{"formula": "Ba4NaO12Sb3", "sg": "Im-3m", "case": "Mn on the Sb site", "xc": "r2SCAN with HSE06 band edges", "zero phonon line (electron capture at charge 0) [eV]": 1.92, "relaxation energy (electron capture at charge 0) [eV]": 1.18, "mean phonon energy (electron capture at charge 0) [meV]": 64, "lower bound on the Huang Rhys factor (electron capture at charge 0)": 18.4, "classical barrier to nonradiative capture (electron capture at charge 0) [eV]": 0.12, "emission peak if radiative (electron capture at charge 0) [eV]": 0.74}
{"formula": "Ba4SeS3", "sg": "Cmmm", "case": "Se vacancy", "xc": "r2SCAN+rVV10 with HSE06 band edges", "remark": "further charges may be stable", "zero phonon line (hole capture at charge +1) [eV]": 1.60, "mean phonon energy (hole capture at charge +1) [meV]": 18}
{"formula": "AlAuTe2", "sg": "Ibam", "case": "native Al interstitial", "xc": "r2SCAN+rVV10 with HSE06 band edges", "remark": "further charges may be stable", "zero phonon line (electron capture at charge +2) [eV]": 0.88, "relaxation energy (electron capture at charge +2) [eV]": 0.11, "mean phonon energy (electron capture at charge +2) [meV]": 18, "lower bound on the Huang Rhys factor (electron capture at charge +2)": 6.0, "classical barrier to nonradiative capture (electron capture at charge +2) [eV]": 1.33, "emission peak if radiative (electron capture at charge +2) [eV]": 0.77}
{"formula": "benitoite-type KMgO9P3", "case": "Li on the Mg site", "xc": "r2SCAN with HSE06 band edges", "remark": "further charges may be stable", "zero phonon line (electron capture at charge 0) [eV]": 5.15, "relaxation energy (electron capture at charge 0) [eV]": 1.41, "mean phonon energy (electron capture at charge 0) [meV]": 94, "lower bound on the Huang Rhys factor (electron capture at charge 0)": 15.0, "classical barrier to nonradiative capture (electron capture at charge 0) [eV]": 2.48, "emission peak if radiative (electron capture at charge 0) [eV]": 3.74}
{"formula": "LiN3Si2", "sg": "Cmc21", "case": "antisite N on the Si sublattice", "xc": "r2SCAN with HSE06 band edges", "zero phonon line (hole capture at charge -2) [eV]": 3.91, "relaxation energy (hole capture at charge -2) [eV]": 0.91, "mean phonon energy (hole capture at charge -2) [meV]": 107, "lower bound on the Huang Rhys factor (hole capture at charge -2)": 8.4, "classical barrier to nonradiative capture (hole capture at charge -2) [eV]": 2.49, "emission peak if radiative (hole capture at charge -2) [eV]": 3.00}
{"formula": "tetragonal MoO6Sr2Zn", "case": "Tb on the Sr site", "xc": "r2SCAN with HSE06 band edges", "remark": "further charges may be stable", "zero phonon line (hole capture at charge 0) [eV]": 2.90, "relaxation energy (hole capture at charge 0) [eV]": 0.78, "mean phonon energy (hole capture at charge 0) [meV]": 71, "lower bound on the Huang Rhys factor (hole capture at charge 0)": 11.0, "classical barrier to nonradiative capture (hole capture at charge 0) [eV]": 1.45, "emission peak if radiative (hole capture at charge 0) [eV]": 2.12}
{"formula": "CaSnSr", "sg": "Pnma", "case": "N on the Sn site", "xc": "r2SCAN with HSE06 band edges", "zero phonon line (hole capture at charge 0) [eV]": 0.39, "relaxation energy (hole capture at charge 0) [eV]": 0.26, "mean phonon energy (hole capture at charge 0) [meV]": 25, "lower bound on the Huang Rhys factor (hole capture at charge 0)": 10.3, "classical barrier to nonradiative capture (hole capture at charge 0) [eV]": 0.02}
{"formula": "Y3CuSiS7", "sg": "P63", "case": "Mg on Y's site", "xc": "r2SCAN with HSE06 band edges", "remark": "further charges may be stable", "zero phonon line (electron capture at charge 0) [eV]": 2.17, "relaxation energy (electron capture at charge 0) [eV]": 0.35, "mean phonon energy (electron capture at charge 0) [meV]": 27, "lower bound on the Huang Rhys factor (electron capture at charge 0)": 12.8, "classical barrier to nonradiative capture (electron capture at charge 0) [eV]": 2.37, "emission peak if radiative (electron capture at charge 0) [eV]": 1.82}
{"formula": "Mg6O8Sn", "sg": "Fm-3m", "case": "Li on the Mg site", "xc": "r2SCAN with HSE06 band edges", "remark": "further charges may be stable; The perfect crystal gains by a distortion that a defect or a carrier set off in another calculation, so it is probably unstable at 0 K, and these numbers are for the undistorted form", "zero phonon line (electron capture at charge 0) [eV]": 4.24, "relaxation energy (electron capture at charge 0) [eV]": 1.26, "mean phonon energy (electron capture at charge 0) [meV]": 61, "lower bound on the Huang Rhys factor (electron capture at charge 0)": 20.7, "classical barrier to nonradiative capture (electron capture at charge 0) [eV]": 1.75, "emission peak if radiative (electron capture at charge 0) [eV]": 2.98}
{"formula": "AsCdPSi", "sg": "I212121", "case": "missing Cd atom", "xc": "r2SCAN with HSE06 band edges", "zero phonon line (electron capture at charge +2) [eV]": 1.56, "relaxation energy (electron capture at charge +2) [eV]": 0.45, "mean phonon energy (electron capture at charge +2) [meV]": 18, "classical barrier to nonradiative capture (electron capture at charge +2) [eV]": 0.68, "emission peak if radiative (electron capture at charge +2) [eV]": 1.11, "emission width at 300 K (electron capture at charge +2) [eV]": 0.37}
{"formula": "GeAsSe", "sg": "Pnna", "case": "As vacancy", "xc": "HSE06", "zero phonon line (electron capture at charge 0) [eV]": 1.30, "mean phonon energy (electron capture at charge 0) [meV]": 17}
{"formula": "ordered In0.25Al0.75As", "sg": "P-43m", "case": "O on the As site", "xc": "r2SCAN with HSE06 band edges", "zero phonon line (hole capture at charge 0) [eV]": 1.20, "relaxation energy (hole capture at charge 0) [eV]": 0.76, "mean phonon energy (hole capture at charge 0) [meV]": 22, "lower bound on the Huang Rhys factor (hole capture at charge 0)": 34.5, "classical barrier to nonradiative capture (hole capture at charge 0) [eV]": 0.06}
{"formula": "Mg2N3Ta", "sg": "C2/m", "case": "native N interstitial", "xc": "r2SCAN with HSE06 band edges", "zero phonon line (hole capture at charge -1) [eV]": 1.19, "classical barrier to nonradiative capture (hole capture at charge -1) [eV]": 0.03}
{"formula": "MgMoO6Te", "sg": "P21212", "case": "Cr on the Mg site", "xc": "r2SCAN+rVV10 with HSE06 band edges", "remark": "further charges may be stable", "zero phonon line (electron capture at charge +3) [eV]": 3.49, "relaxation energy (electron capture at charge +3) [eV]": 0.97, "mean phonon energy (electron capture at charge +3) [meV]": 67, "classical barrier to nonradiative capture (electron capture at charge +3) [eV]": 1.64, "emission peak if radiative (electron capture at charge +3) [eV]": 2.52, "emission width at 300 K (electron capture at charge +3) [eV]": 0.65}
{"formula": "diamond (C)", "case": "substitutional Sn impurity", "xc": "HSE06", "zero phonon line (electron capture at charge +1) [eV]": 5.07, "relaxation energy (electron capture at charge +1) [eV]": 0.16, "mean phonon energy (electron capture at charge +1) [meV]": 149, "lower bound on the Huang Rhys factor (electron capture at charge +1)": 1.1, "classical barrier to nonradiative capture (electron capture at charge +1) [eV]": 37.03, "emission peak if radiative (electron capture at charge +1) [eV]": 4.90}
{"formula": "antifluorite Na2Se", "case": "missing Na atom", "xc": "r2SCAN+rVV10 with HSE06 band edges", "remark": "further charges may be stable", "zero phonon line (electron capture at charge 0) [eV]": 1.91, "relaxation energy (electron capture at charge 0) [eV]": 0.54, "mean phonon energy (electron capture at charge 0) [meV]": 23, "lower bound on the Huang Rhys factor (electron capture at charge 0)": 23.2, "classical barrier to nonradiative capture (electron capture at charge 0) [eV]": 0.86, "emission peak if radiative (electron capture at charge 0) [eV]": 1.37}
{"formula": "B6O18Sr7Zr", "sg": "R-3", "case": "missing B atom", "xc": "r2SCAN with HSE06 band edges", "zero phonon line (hole capture at charge -3) [eV]": 3.04, "relaxation energy (hole capture at charge -3) [eV]": 1.13, "mean phonon energy (hole capture at charge -3) [meV]": 34, "lower bound on the Huang Rhys factor (hole capture at charge -3)": 33.5, "classical barrier to nonradiative capture (hole capture at charge -3) [eV]": 0.80, "emission peak if radiative (hole capture at charge -3) [eV]": 1.90}
{"formula": "CsCdBr3", "sg": "P63/mmc", "case": "Cs vacancy", "xc": "r2SCAN+rVV10 with HSE06 band edges", "remark": "further charges may be stable", "zero phonon line (electron capture at charge 0) [eV]": 3.27, "relaxation energy (electron capture at charge 0) [eV]": 1.13, "mean phonon energy (electron capture at charge 0) [meV]": 16, "lower bound on the Huang Rhys factor (electron capture at charge 0)": 70.9, "classical barrier to nonradiative capture (electron capture at charge 0) [eV]": 1.02, "emission peak if radiative (electron capture at charge 0) [eV]": 2.15}
{"formula": "Ga4In12Ir2O15", "sg": "Pnn2", "case": "missing O atom, multiplicity 4, Wyckoff letter c, fractional position 0.2, 0.56, 0.23", "xc": "r2SCAN with HSE06 band edges", "remark": "By its imaginary polar vibration the perfect crystal would distort at 0 K, and these numbers are for the undistorted form", "zero phonon line (hole capture at charge 0) [eV]": 1.35, "relaxation energy (hole capture at charge 0) [eV]": 0.87, "mean phonon energy (hole capture at charge 0) [meV]": 32, "lower bound on the Huang Rhys factor (hole capture at charge 0)": 26.7, "classical barrier to nonradiative capture (hole capture at charge 0) [eV]": 0.07}
{"formula": "B2K2O6Zr", "sg": "R-3m", "case": "missing B atom", "xc": "r2SCAN with HSE06 band edges", "zero phonon line (electron capture at charge -2) [eV]": 2.67, "relaxation energy (electron capture at charge -2) [eV]": 1.41, "mean phonon energy (electron capture at charge -2) [meV]": 72, "lower bound on the Huang Rhys factor (electron capture at charge -2)": 19.5, "classical barrier to nonradiative capture (electron capture at charge -2) [eV]": 0.28, "emission peak if radiative (electron capture at charge -2) [eV]": 1.26}
{"formula": "NaSmSe2", "sg": "R-3m", "case": "interstitial Se", "xc": "r2SCAN+rVV10 with HSE06 band edges", "remark": "further charges may be stable", "zero phonon line (electron capture at charge +2) [eV]": 2.11, "relaxation energy (electron capture at charge +2) [eV]": 1.14, "mean phonon energy (electron capture at charge +2) [meV]": 16, "lower bound on the Huang Rhys factor (electron capture at charge +2)": 72.3, "classical barrier to nonradiative capture (electron capture at charge +2) [eV]": 0.20, "emission peak if radiative (electron capture at charge +2) [eV]": 0.97}
{"formula": "Cu2MgO4", "sg": "I41/a", "case": "interstitial Cu", "xc": "r2SCAN with HSE06 band edges", "remark": "further charges may be stable", "zero phonon line (hole capture at charge +1) [eV]": 1.29, "relaxation energy (hole capture at charge +1) [eV]": 0.22, "mean phonon energy (hole capture at charge +1) [meV]": 36, "lower bound on the Huang Rhys factor (hole capture at charge +1)": 6.1, "classical barrier to nonradiative capture (hole capture at charge +1) [eV]": 1.27, "emission peak if radiative (hole capture at charge +1) [eV]": 1.06}
{"formula": "AsMg2N3", "sg": "Cmc21", "case": "O on the N site, 8b site (0.15, 0.19, 0.41)", "xc": "r2SCAN with HSE06 band edges", "zero phonon line (hole capture at charge -1) [eV]": 2.93, "relaxation energy (hole capture at charge -1) [eV]": 1.04, "mean phonon energy (hole capture at charge -1) [meV]": 56, "lower bound on the Huang Rhys factor (hole capture at charge -1)": 18.5, "classical barrier to nonradiative capture (hole capture at charge -1) [eV]": 0.86, "emission peak if radiative (hole capture at charge -1) [eV]": 1.90}
{"formula": "Aurivillius-phase Bi2O9W2", "sg": "Pbcn", "case": "missing O atom, 8d: 0.25, 0.01, 0.41", "xc": "r2SCAN with HSE06 band edges", "remark": "further charges may be stable", "zero phonon line (hole capture at charge 0) [eV]": 2.57, "relaxation energy (hole capture at charge 0) [eV]": 0.92, "mean phonon energy (hole capture at charge 0) [meV]": 47, "classical barrier to nonradiative capture (hole capture at charge 0) [eV]": 0.74, "emission peak if radiative (hole capture at charge 0) [eV]": 1.65, "emission width at 300 K (hole capture at charge 0) [eV]": 0.58}
{"formula": "ordered Mg0.5Zn0.5Se", "sg": "Pmn21", "case": "antisite Se on the Zn sublattice", "xc": "r2SCAN+rVV10 with HSE06 band edges", "zero phonon line (hole capture at charge -1) [eV]": 1.89, "relaxation energy (hole capture at charge -1) [eV]": 0.94, "mean phonon energy (hole capture at charge -1) [meV]": 15, "lower bound on the Huang Rhys factor (hole capture at charge -1)": 63.9, "classical barrier to nonradiative capture (hole capture at charge -1) [eV]": 0.24, "emission peak if radiative (hole capture at charge -1) [eV]": 0.95}
{"formula": "ordered In1.5Al0.5O3", "sg": "R-3", "case": "Co on the In site", "xc": "r2SCAN with HSE06 band edges", "remark": "further charges may be stable", "zero phonon line (hole capture at charge -1) [eV]": 2.42, "relaxation energy (hole capture at charge -1) [eV]": 0.81, "mean phonon energy (hole capture at charge -1) [meV]": 59, "lower bound on the Huang Rhys factor (hole capture at charge -1)": 13.7, "classical barrier to nonradiative capture (hole capture at charge -1) [eV]": 0.80, "emission peak if radiative (hole capture at charge -1) [eV]": 1.61}
{"formula": "baddeleyite (O2Zr)", "case": "Co interstitial", "xc": "r2SCAN with HSE06 band edges", "zero phonon line (hole capture at charge +1) [eV]": 3.06, "relaxation energy (hole capture at charge +1) [eV]": 1.10, "mean phonon energy (hole capture at charge +1) [meV]": 63, "lower bound on the Huang Rhys factor (hole capture at charge +1)": 17.6, "classical barrier to nonradiative capture (hole capture at charge +1) [eV]": 0.87, "emission peak if radiative (hole capture at charge +1) [eV]": 1.96}
{"formula": "wolframite-type MgMoO4", "sg": "P2/c", "case": "F on the O site, Wyckoff position 4g (0.28, 0.39, 0.06)", "xc": "r2SCAN with HSE06 band edges", "remark": "further charges may be stable", "zero phonon line (hole capture at charge 0) [eV]": 2.91, "relaxation energy (hole capture at charge 0) [eV]": 0.88, "mean phonon energy (hole capture at charge 0) [meV]": 80, "lower bound on the Huang Rhys factor (hole capture at charge 0)": 10.9, "classical barrier to nonradiative capture (hole capture at charge 0) [eV]": 1.18, "emission peak if radiative (hole capture at charge 0) [eV]": 2.04}
{"formula": "ordered Ba0.5Ca0.5O", "sg": "Pnma", "case": "missing O atom, multiplicity 4, Wyckoff letter c, fractional position 0.16, 0.25, 0.75", "xc": "r2SCAN with HSE06 band edges", "remark": "further charges may be stable", "zero phonon line (hole capture at charge +1) [eV]": 2.34, "relaxation energy (hole capture at charge +1) [eV]": 0.79, "mean phonon energy (hole capture at charge +1) [meV]": 43, "lower bound on the Huang Rhys factor (hole capture at charge +1)": 18.4, "classical barrier to nonradiative capture (hole capture at charge +1) [eV]": 0.77, "emission peak if radiative (hole capture at charge +1) [eV]": 1.55}
{"formula": "orpiment (As2S3)", "sg": "P21/c", "case": "Cr on the As site, site multiplicity 4, Wyckoff letter e, coordinates 0.38 0.18 0.01", "xc": "r2SCAN+rVV10 with HSE06 band edges", "zero phonon line (hole capture at charge -1) [eV]": 1.97, "relaxation energy (hole capture at charge -1) [eV]": 0.42, "mean phonon energy (hole capture at charge -1) [meV]": 25, "lower bound on the Huang Rhys factor (hole capture at charge -1)": 16.6, "classical barrier to nonradiative capture (hole capture at charge -1) [eV]": 1.41, "emission peak if radiative (hole capture at charge -1) [eV]": 1.55}
{"formula": "InLiMo3O8", "sg": "P3m1", "case": "missing O atom, crystallographic site 3d, (x, y, z) = (0.16, 0.84, 0.78)", "xc": "r2SCAN with HSE06 band edges", "zero phonon line (electron capture at charge +1) [eV]": 1.62, "relaxation energy (electron capture at charge +1) [eV]": 0.81, "mean phonon energy (electron capture at charge +1) [meV]": 37, "lower bound on the Huang Rhys factor (electron capture at charge +1)": 21.6, "classical barrier to nonradiative capture (electron capture at charge +1) [eV]": 0.20, "emission peak if radiative (electron capture at charge +1) [eV]": 0.81}
{"formula": "phenacite-type Ge3N4", "case": "native N interstitial", "xc": "r2SCAN with HSE06 band edges", "remark": "further charges may be stable", "zero phonon line (electron capture at charge +1) [eV]": 1.93, "relaxation energy (electron capture at charge +1) [eV]": 1.19, "mean phonon energy (electron capture at charge +1) [meV]": 95}